Computed values

Crystal, Symmetry, Method, Remark, Result
Al8Co3Ni5, #47, SevenNet-l3i5 (machine-learned potential), -, unit cell volume (16 atoms) 191.3 Å³
ZrInB, P-3m1, r²SCAN, -, unit cell volume 101.0 Å³; number of formula units Z 2
Ta4SiTe4, P4/mcc, r2SCAN+rVV10, -, unit cell volume (Z = 2) 532.6 Å³; volume per atom 29.59 Å³
Cd2HgS3, #9, HSE06+D3, -, unit cell volume 591.4 Å³; number of atoms in the cell 24
TiVGe2, Imm2, PET-MAD-S 1.6 (machine-learned potential), doubtful: it relaxed to a cell whose proportions differ from the given one's by over 8%, unit cell volume 122.2 Å³; number of atoms in the cell 8
AlCuTi, #187, PBEsol, -, unit cell volume 43.30 Å³; number of atoms in the cell 3; volume per atom 14.43 Å³
NaPoRb, #129, vdW-DF-cx, -, unit cell volume (6 atoms) 238.7 Å³
Tl3SCl, C2/m, rVV10, -, unit cell volume (20 atoms) 624.5 Å³
Ba2InSr, #82, PET-OMat-S (machine-learned potential), -, unit cell volume 1568 Å³; number of formula units Z 8
AlAuO4Si, #82, PBEsol, -, unit cell volume (14 atoms) 189.3 Å³; volume per atom 13.52 Å³
C2GeSi, #160, r²SCAN, -, unit cell volume (hexagonal axes) 134.3 Å³; number of formula units Z 3; volume per atom 11.19 Å³
MoNi5, P4/mmm, r²SCAN, -, unit cell volume (Z = 1) 68.18 Å³
K3O3PS, #11, r²SCAN, -, unit cell volume 307.8 Å³; number of atoms in the cell 16; volume per atom 19.24 Å³
ZnCl2, Pna21, r²SCAN, -, unit cell volume 309.6 Å³; number of atoms in the cell 12
Ba2CaO8Sr, #71, PBEsol, -, unit cell volume 349.5 Å³; number of formula units Z 2; volume per atom 14.56 Å³
InS4Sc2, #227, r²SCAN, -, unit cell volume (Z = 8) 1266 Å³; volume per atom 22.60 Å³